DFT results

rock-salt SnSe [#225], -3% [111] uniaxial strain by LDA → calculated band gap Eg 0.00 eV [measured: unstrained SnSe (Pnma): band gap 0.9 eV (approximate)]
orthorhombic BiO(NO3) [#54] by HSE06 → calculated band gap Eg 4.12 eV
monoclinic C2H4N2S2 [#14], external pressure of 4 GPa by evGW@r2SCAN → calculated band gap Eg 4.23 eV
cubic MgScCu4 [#216], -1% [111] uniaxial strain by LAK → calculated band gap Eg 0.00 eV
SnCdSe2 [P3m1], on the lattice of PbCdSe2 by evGW0@r2SCAN → calculated band gap Eg 1.11 eV
tetragonal VCo3Ni12 [#123] by r2SCAN → calculated band gap Eg 0.00 eV
cubic Fr2PuI6 [#225] by r2SCAN+U → calculated band gap Eg 0.76 eV
rhombohedral Ba2Rh3Sn [#166] by r2SCAN+rVV10 → calculated band gap Eg 0.00 eV
orthorhombic DyCo2In [#51] by r2SCAN (remark: 4f levels left out) → calculated band gap Eg 0.00 eV
monoclinic Fr2Na3Br2Cl3 [#8] by DD-r2SCANH → calculated band gap Eg 7.24 eV
tetragonal Ca5Se4Te [#87], (001) biaxial strain, ε = -3% by M06 → calculated band gap Eg 3.58 eV
monoclinic Rb2CaSn2Se4 [#12] by HSE06 → calculated band gap Eg 1.18 eV